DFT results

When AcMgON [No. 29] is calculated with r²SCAN shifted to the HSE06 gap, the computed absorption edge offset above E$_{g}$ is 0.27 eV, the direct absorption onset at α = 10 μm⁻¹ is 3.51 eV, the direct-transition absorption coefficient α(589 nm) is 0.00 per μm and the η$_{max}$ of an ideal 0.5 μm thick solar cell (direct transitions only) is 13.5 %.
When MnFeO(BO$_{3}$) [No. 62] is calculated with r²SCAN+U shifted to the HSE06 gap, the computed absorption edge offset above E$_{g}$ is 0.31 eV, the direct absorption onset at α = 10 μm⁻¹ is 2.27 eV, the direct-transition absorption coefficient α(589 nm) is 4.2 per μm and the η$_{max}$ of an ideal 0.5 μm thick solar cell (direct transitions only) is 21.4 %.
When C$_{10}$H$_{10}$O$_{2}$ [No. 2] is calculated with r²SCAN+rVV10 shifted to the HSE06 gap, the computed absorption edge offset above E$_{g}$ is 0.03 eV, the direct absorption onset at α = 10 μm⁻¹ is 3.15 eV, the direct-transition absorption coefficient α(589 nm) is 0.00 per μm and the η$_{max}$ of an ideal 0.5 μm thick solar cell (direct transitions only) is 3.1 %.
We ran r²SCAN+rVV10 shifted to the HSE06 gap on Tl$_{2}$ZrI$_{4}$Br$_{2}$ [No. 12] and found that its computed absorption edge offset above E$_{g}$ is 0.24 eV, its direct absorption onset at α = 10 μm⁻¹ is 3.00 eV, its direct-transition absorption coefficient α(589 nm) is 0.00 per μm and its η$_{max}$ of an ideal 0.5 μm thick solar cell (direct transitions only) is 7.6 %.
We ran r²SCAN shifted to the HSE06 gap on NbVRu$_{2}$Sb$_{2}$ [No. 6] and found that its computed absorption edge offset above E$_{g}$ is 0.73 eV, its direct absorption onset at α = 10 μm⁻¹ is 2.00 eV, its direct-transition absorption coefficient α(589 nm) is 37 per μm and its η$_{max}$ of an ideal 0.5 μm thick solar cell (direct transitions only) is 15.5 %.
When CsVH2Cl8 [C2/m] is calculated with r²SCAN+rVV10 shifted to the HSE06 gap, the computed absorption edge offset above E$_{g}$ is 0.02 eV, the direct absorption onset at α = 10 μm⁻¹ is 2.22 eV, the direct-transition absorption coefficient α(589 nm) is 8.0 per μm and the η$_{max}$ of an ideal 0.5 μm thick solar cell (direct transitions only) is 26.2 %.
We ran r²SCAN+U shifted to the HSE06 gap on ScZrV$_{2}$O$_{6}$ [No. 1] and found that its computed absorption edge offset above E$_{g}$ is 0.08 eV, its direct absorption onset at α = 10 μm⁻¹ is 1.80 eV, its direct-transition absorption coefficient α(589 nm) is 29 per μm and its η$_{max}$ of an ideal 0.5 μm thick solar cell (direct transitions only) is 18.0 %.
We ran r²SCAN+rVV10 shifted to the HSE06 gap on PbRhH$_{2}$F$_{8}$ [No. 12] and found that its computed absorption edge offset above E$_{g}$ is 0.02 eV, its direct absorption onset at α = 10 μm⁻¹ is 1.96 eV, its direct-transition absorption coefficient α(589 nm) is 9.0 per μm and its η$_{max}$ of an ideal 0.5 μm thick solar cell (direct transitions only) is 16.4 %.
We ran r²SCAN+rVV10 shifted to the HSE06 gap on BaAu$_{2}$GeSe$_{3}$S [No. 1] and found that its computed absorption edge offset above E$_{g}$ is 1.05 eV, its direct absorption onset at α = 10 μm⁻¹ is 2.79 eV, its direct-transition absorption coefficient α(589 nm) is 0.57 per μm and its η$_{max}$ of an ideal 0.5 μm thick solar cell (direct transitions only) is 13.8 %.
When K$_{2}$AgAuCl$_{6}$ [No. 12] is calculated with r²SCAN+rVV10 shifted to the HSE06 gap, the computed absorption edge offset above E$_{g}$ is 0.15 eV, the direct absorption onset at α = 10 μm⁻¹ is 1.18 eV, the direct-transition absorption coefficient α(589 nm) is 26 per μm and the η$_{max}$ of an ideal 0.5 μm thick solar cell (direct transitions only) is 27.4 %.
When Rb4HgF7 [C2/m] is calculated with r²SCAN shifted to the HSE06 gap, the computed absorption edge offset above E$_{g}$ is 0.07 eV, the direct absorption onset at α = 10 μm⁻¹ is 1.92 eV and the η$_{max}$ of an ideal 0.5 μm thick solar cell (direct transitions only) is 14.1 %.
When HgZrSe$_{2}$ [No. 166] is calculated with r²SCAN+rVV10 shifted to the HSE06 gap, the computed absorption edge offset above E$_{g}$ is 0.01 eV, the direct absorption onset at α = 10 μm⁻¹ is 1.57 eV, the direct-transition absorption coefficient α(589 nm) is 33 per μm and the η$_{max}$ of an ideal 0.5 μm thick solar cell (direct transitions only) is 17.4 %.
When ordered Mg$_{0.25}$Cd$_{0.75}$Te [No. 38] is calculated with r²SCAN+rVV10 shifted to the HSE06 gap, the computed absorption edge offset above E$_{g}$ is 0.04 eV, the direct absorption onset at α = 10 μm⁻¹ is 3.02 eV, the direct-transition absorption coefficient α(589 nm) is 2.7 per μm and the η$_{max}$ of an ideal 0.5 μm thick solar cell (direct transitions only) is 22.9 %.
When MnCrGeO6 [P42nm] is calculated with r²SCAN+U shifted to the HSE06 gap, the computed absorption edge offset above E$_{g}$ is 0.11 eV, the direct absorption onset at α = 10 μm⁻¹ is 2.33 eV, the direct-transition absorption coefficient α(589 nm) is 0.00 per μm and the η$_{max}$ of an ideal 0.5 μm thick solar cell (direct transitions only) is 15.8 %.
We ran r²SCAN+rVV10 shifted to the HSE06 gap on K$_{3}$U$_{2}$VTe$_{6}$ [No. 12] and found that its computed absorption edge offset above E$_{g}$ is 0.02 eV, its direct-transition absorption coefficient α(589 nm) is 9.0 per μm and its η$_{max}$ of an ideal 0.5 μm thick solar cell (direct transitions only) is 18.8 %.
We ran r²SCAN+rVV10 shifted to the HSE06 gap on YScSe$_{3}$ [No. 161] and found that its computed absorption edge offset above E$_{g}$ is 0.18 eV, its direct absorption onset at α = 10 μm⁻¹ is 2.85 eV, its direct-transition absorption coefficient α(589 nm) is 0.00 per μm and its η$_{max}$ of an ideal 0.5 μm thick solar cell (direct transitions only) is 10.3 %.
When SrAu$_{2}$S$_{2}$ [No. 141] is calculated with r²SCAN+rVV10 shifted to the HSE06 gap, the computed absorption edge offset above E$_{g}$ is 0.04 eV, the direct absorption onset at α = 10 μm⁻¹ is 2.89 eV, the direct-transition absorption coefficient α(589 nm) is 0.00 per μm and the η$_{max}$ of an ideal 0.5 μm thick solar cell (direct transitions only) is 13.1 %.
When ZnCoTeO$_{6}$ [No. 163] is calculated with r²SCAN+U shifted to the HSE06 gap, the computed absorption edge offset above E$_{g}$ is 0.02 eV, the direct absorption onset at α = 10 μm⁻¹ is 2.84 eV, the direct-transition absorption coefficient α(589 nm) is 0.00 per μm and the η$_{max}$ of an ideal 0.5 μm thick solar cell (direct transitions only) is 10.0 %.
We ran r²SCAN shifted to the HSE06 gap on TmCu3S3 [R-3] (remark: 4f levels left out) and found that its computed absorption edge offset above E$_{g}$ is 0.35 eV, its direct absorption onset at α = 10 μm⁻¹ is 3.10 eV, its direct-transition absorption coefficient α(589 nm) is 0.00 per μm and its η$_{max}$ of an ideal 0.5 μm thick solar cell (direct transitions only) is 8.4 %.
We ran r²SCAN shifted to the HSE06 gap + SOC on Rb3YBi2S6 [C2/m] and found that its computed absorption edge offset above E$_{g}$ is 0.27 eV, its direct absorption onset at α = 10 μm⁻¹ is 2.58 eV, its direct-transition absorption coefficient α(589 nm) is 0.00 per μm and its η$_{max}$ of an ideal 0.5 μm thick solar cell (direct transitions only) is 13.2 %.
When Li2CuSiS4 [Pmn21] is calculated with r²SCAN shifted to the HSE06 gap, the computed absorption edge offset above E$_{g}$ is 0.05 eV, the direct absorption onset at α = 10 μm⁻¹ is 1.32 eV, the direct-transition absorption coefficient α(589 nm) is 14 per μm and the η$_{max}$ of an ideal 0.5 μm thick solar cell (direct transitions only) is 31.3 %.
We ran r²SCAN shifted to the HSE06 gap on CuCrHfS4 [Imma] and found that its computed absorption edge offset above E$_{g}$ is 0.06 eV, its direct absorption onset at α = 10 μm⁻¹ is 2.13 eV, its direct-transition absorption coefficient α(589 nm) is 9.5 per μm and its η$_{max}$ of an ideal 0.5 μm thick solar cell (direct transitions only) is 30.7 %.
When Ga$_{5}$As$_{2}$PS$_{3}$ [No. 25] is calculated with r²SCAN shifted to the HSE06 gap, the computed absorption edge offset above E$_{g}$ is 0.29 eV, the direct absorption onset at α = 10 μm⁻¹ is 3.21 eV, the direct-transition absorption coefficient α(589 nm) is 0.32 per μm and the η$_{max}$ of an ideal 0.5 μm thick solar cell (direct transitions only) is 15.5 %.
When RbLaHgSe3 [Cmcm] is calculated with r²SCAN+rVV10 shifted to the HSE06 gap, the computed absorption edge offset above E$_{g}$ is 0.05 eV, the direct absorption onset at α = 10 μm⁻¹ is 3.30 eV, the direct-transition absorption coefficient α(589 nm) is 0.00 per μm and the η$_{max}$ of an ideal 0.5 μm thick solar cell (direct transitions only) is 16.0 %.